Zr₃InN₂ [P6₃/mmc] by r²SCAN => smallest supercell area lattice-matched to diamond(001) within 2% 101 Å²